DFT results

Q: What does MACE-MPA-0 (machine-learned potential) give for rhombohedral Pd3Mo in R-3m, rhombohedral?
A: The cell volume V (hexagonal axes, 12 atoms) is 184.3 Å³.

Task: estimate the r2SCAN+rVV10 result for BaSn2I6 in R-3m.
Answer: unit cell volume (hexagonal axes) 1187 Å³, number of atoms in the cell 27 and volume per atom 43.95 Å³

Task: estimate the DFT (r2SCAN) result for trigonal ReMgAcO6 in P312, trigonal.
Answer: volume of the conventional unit cell 125.2 Å³ and number of atoms in the cell 9

Task: estimate the WC result for In4PAs3 in I-42m.
Answer: conventional cell volume 437.7 Å³ and number of atoms in the cell 16

Task: estimate the PET-OMat-S (machine-learned potential) result for orthorhombic PdMn in Cmmm, orthorhombic (remark: not the ground state).
Answer: cell volume V 180.7 Å³, number of formula units Z 6 and volume per atom 15.06 Å³

Q: What does MACE-MPA-0+D3(BJ) (machine-learned potential) give for Hf2Fe3As2 in R3m?
A: The unit cell volume (hexagonal axes) is 294.8 Å³ and the number of atoms in the cell is 21.

Q: What does DFT-PBEsol give for TaO2F in P4/mmm?
A: The conventional cell volume is 60.60 Å³, the number of atoms in the cell is 4 and the volume per atom is 15.15 Å³.

Q: What does B3LYP give for orthorhombic CsLiSO4 (cesium lithium sulfate) in Pnma, orthorhombic?
A: The cell volume (Z = 4) is 477.7 Å³.

Q: What does DFT (r2SCAN) give for tetragonal IrRhFeV in I-4m2, tetragonal?
A: The unit-cell volume is 107.0 Å³ and the number of formula units Z is 2.

Task: estimate the DFT (r2SCAN) result for Zn2Hg3SeTe4 in C2.
Answer: unit cell volume 624.4 Å³ and number of formula units Z 2

Task: estimate the DFT (r2SCAN) result for tetragonal Ni4La2Ge3Si in P-4m2, tetragonal.
Answer: unit cell volume 168.2 Å³ and number of formula units Z 1

Q: What does DFT (r2SCAN) give for cubic RuMnGdH6 in F-43m, cubic?
A: The unit cell volume (Z = 4) is 326.2 Å³.

Q: What does MACE-MPA-0 (machine-learned potential) give for simple cubic Bi in Pm-3m?
A: The cell volume V (1 atom) is 35.11 Å³.

Q: What does hybrid DFT (HSE06) give for cubic ZnMg3O4 in Pm-3m, cubic?
A: The cell volume is 75.28 Å³ and the number of formula units Z is 1.

Q: What does PET-OMat-S (machine-learned potential) give for rock-salt zinc sulfide in Fm-3m, cubic?
A: The unit cell volume is 133.4 Å³ and the number of formula units Z is 4.

Task: estimate the DFT (LDA) result for Al2NP in P3m1.
Answer: unit cell volume (4 atoms) 58.33 Å³ and volume per atom 14.58 Å³